Simulation summary

Task: estimate the HSE06 result for dysprosium replacing cadmium in AgCd2AlS4 in I-42m (remark: 4f levels left out).
Answer: ε(+1/0) − Ev 2.43 eV and Ec − ε(+1/0) 0.04 eV

Q: What does r2SCAN give for clinopyroxene NaTiSi2O6?
A: The calculated band gap is 0.6 eV.

Task: estimate the r2SCAN result for Sr3Au6Ge2Si in P-3m1.
Answer: N(EF) 0.36 per eV per atom

Q: What does r2SCAN give for Mg8RhAg2 in Immm?
A: The R(450 nm) is 68 %, the R(550 nm) is 60 %, the R(633 nm) is 57 % and the R(650 nm) is 57 %.

Q: What does LDA give for an ultrathin sheet of GeSbTe3 in R-3 (2 layers)?
A: The surface electron affinity χ is 4.6 eV.

Q: What does r2SCAN+U give for Rb7Fe2O8 in P21/c?
A: The magnetization is 0.24 T.

Task: estimate the r2SCAN+rVV10 result for Cs4K3NaBr8 in R-3m.
Answer: volume 39 Å^3/atom

Task: estimate the r2SCAN+rVV10 with HSE06 band edges result for interstitial hydrogen in RbNaS in P4/nmm.
Answer: unpaired electron number in the q = +1 state 0.00, unpaired electron number in the q = 0 state 1 and unpaired electron number in the q = -1 state 0.00

Q: What does r2SCAN give for the (0001) surface of IrF3 (iridium(III) fluoride) in R-3c (top layer a half-occupied layer of Ir, then 3 F)?
A: The surface formation energy is 1.3 J m⁻².

Task: estimate the r2SCAN result for Nb3Rh in Pm-3n.
Answer: partial DOS of Nb 4d states at EF per eV and Nb atom 0.55 and partial DOS of Rh 4d states at EF per eV and Rh atom 0.39

Q: What does r2SCAN+rVV10 with HSE06 band edges give for orthorhombic GeAsSe(001) covered by CsCl-type HoMg(100) (remark: this method failed a lab check: a barrier's change between two metals on one substrate; 4f levels left out)?
A: The electron barrier height is 1.53 eV and the hole barrier height is 0.75 eV.

Task: estimate the r2SCAN result for Sc7Al in Fm-3m.
Answer: CIELAB lightness L* 78, CIE a* 1, CIELAB b* 11 and colour coordinate C* (CIELAB) 12

Task: estimate the r2SCAN result for CaCu2 in P6/mmm.
Answer: electric field gradient Vzz at Ca -1.28 ×10²¹ V/m², (Vxx − Vyy)/Vzz at the Ca site 0.00, abs(CQ) for Ca 1.26 MHz, highest pure quadrupole resonance frequency of calcium 0.271 MHz, electric field gradient Vzz at Cu 3.83 ×10²¹ V/m² and (Vxx − Vyy)/Vzz at the Cu site 0.00

Q: What does r2SCAN+rVV10 give for NaGdCl4 in P-1?
A: The B/G ratio is 1.87, the longitudinal wave velocity is 3.47 km s⁻¹, the transverse elastic wave velocity vt is 1.94 km s⁻¹, the mean acoustic wave velocity is 2.16 km s⁻¹, the θD is 220 K and the minimum lattice thermal conductivity κ_min is 0.48 W/m-K.

Q: What does r2SCAN give for Pt2PdGe in Fmmm?
A: The formation enthalpy is -0.4 eV atom⁻¹.

Q: What does HSE06 give for HgAu2Te2 in C2/m?
A: The calculated direct band gap is 1.01 eV, the calculated Eg (with SOC) is 0.44 eV and the calculated direct band gap with SOC is 0.98 eV.

Task: estimate the r2SCAN result for La2Zn4AlGe3 in P-4m2.
Answer: modulus of rigidity 39.8 GPa, modulus of elasticity 102 GPa, Poisson ratio 0.29, theoretical density 6.61 g cm⁻³, B 78.9 GPa and A^U 0.41

Task: estimate the r2SCAN result for Fe5CoGa2 in Pbam.
Answer: theoretical density 8.21 g cm⁻³, energy relative to competing phases 24 meV per atom, atomization energy per atom 4.35 eV atom⁻¹ and density of states at the Fermi level 0.37 per eV per atom

Q: What does PBEsol+DMFT give for PbNiBiF in P4/nmm (+1.5% uniaxial strain along [001], other dimensions held)?
A: The long-time d-shell moment in the paramagnet (maximum over sites) is 0.137 μ_B, the max. d-shell μ_inst is 0.982 μ_B and the ratio of the quasiparticle effective mass to the band mass is 1.435.

Task: estimate the r2SCAN result for TaCrIr2 in P4/mmm.
Answer: antiferromagnetic-to-paramagnetic transition temperature 409 K, molecular-field ordering temperature 624 K, energy span of the magnon dispersion 240 meV and maximum spin-wave velocity 57 km s⁻¹

Task: estimate the r2SCAN result for RaGdSi4N7 in P63mc.
Answer: N 2p PDOS per atom integrated over occupied states 4.5 and nitrogen 2p band centre (filled states only, valence band top at zero) -3.10 eV

Q: What does HSE06 give for a (110)-oriented MgNbRuAl surface in F-43m (4.4 Å film) (remark: doubtful: it includes the strain energy of another functional's geometry)?
A: The surface formation energy is 1.9 J m⁻².

Q: What does r2SCAN give for La3PtSi3 in Imm2?
A: The magnetization is 0.042 T and the spin polarisation at the Fermi level is 23 %.

Task: estimate the PBEsol result for antipolar orthorhombic zirconium oxide.
Answer: calculated band gap 3.7 eV
When ZrO2 (phase not stated) is measured, the band gap is 5.8 eV.

Task: estimate the r2SCAN result for Zr2NiBi in P21/m.
Answer: abs(CQ) for Bi 93.6 MHz and highest pure quadrupole resonance frequency of bismuth 14.7 MHz

Task: estimate the PBEsol result for Cu4ZrS4 in I-42m.
Answer: lowest Γ-point phonon frequency excluding acoustic modes (imaginary reported as negative) 65.19 cm⁻¹, mean clamped-ion dielectric constant 9.234 and mean long-wavelength refractive index 3.039

Task: estimate the r2SCAN+rVV10 result for BiPt2Te2 in P63/mmc.
Answer: maximum ρλ over the transport axes 21.2 ×10⁻¹⁶ Ω m²

Q: What does r2SCAN+rVV10 give for Ba2Bi2O2Te3 in C2/m?
A: The net spin moment is 0.0 μB/atom.

Task: estimate the PBEsol result for Rb4IrO4 in C2/m.
Answer: volume 21 Å^3/atom

Task: estimate the r2SCAN+rVV10 result for a random alloy of Ge0.733Pt0.267Te in R3m.
Answer: average nearest-neighbor distance d(Ge–Te) 2.93 Å and average nearest-neighbor distance d(Pt–Te) 2.80 Å

Task: estimate the MACE-MPA-0 (machine-learned potential) result for Ir2AlInO8 in P-1.
Answer: modulus of rigidity (Hill average) 74.05 GPa, E_VRH 196.2 GPa, Γ-point frequency of the computational cell's topmost phonon branch 656.6 cm⁻¹, enthalpy of mixing ΔH_mix from the P21/c end members IrInO4 and IrAlO4 22.17 meV per atom, Poisson's ratio (Voigt–Reuss–Hill average) 0.325 and vL (polycrystal) 5.942 km s⁻¹

Task: estimate the r2SCAN result for CaZrSiGeO7 in P1 (-2.4% biaxial strain in the (001) plane).
Answer: strain-induced change in total energy 11.00 meV per atom and half-trace of the in-plane stress tensor (compression negative) -5.439 GPa